With HSE, we obtain for rhombohedral LiBr3 (space group R-3m) a calculated band gap E_g of 2.18 eV.